DFT results

Crystal, Space group, Theory, "Calculated energy gap, corrected for any spin-orbit coupling, minus the depth of the self-trapped electron state below the CBM [eV]"
TaLi5O5, "C2/m, monoclinic", "derived from HSE06, and from the study of self-trapping (r2SCAN, with the carrier's self-interaction removed), with any spin-orbit correction", 4.35